Simulation summary

formula	space group	case	functional	remark	zero phonon line (electron capture at charge 0) [eV]	relaxation energy (electron capture at charge 0) [eV]	mean phonon energy (electron capture at charge 0) [meV]	lower bound on the Huang Rhys factor (electron capture at charge 0)	classical barrier to nonradiative capture (electron capture at charge 0) [eV]	emission peak if radiative (electron capture at charge 0) [eV]
cubic Al2Mg3O12Si3	Ia-3d	Be incorporated on the Al sublattice (BeAl)	r2SCAN with HSE06 band edges	further charges may be stable	5.37	1.67	74	22.5	2.04	3.70